Simulation summary

- O$_{12}$Sc$_{2}$W$_{3}$ in Pbcn, no. 60, vanadium-for-Sc substitution: r²SCAN with HSE06 band edges zero phonon line (electron capture at charge +1) 3.02 eV, relaxation energy (electron capture at charge +1) 0.75 eV, mean phonon energy (electron capture at charge +1) 100 meV, lower bound on the Huang Rhys factor (electron capture at charge +1) 7.4, classical barrier to nonradiative capture (electron capture at charge +1) 1.74 eV, emission peak if radiative (electron capture at charge +1) 2.28 eV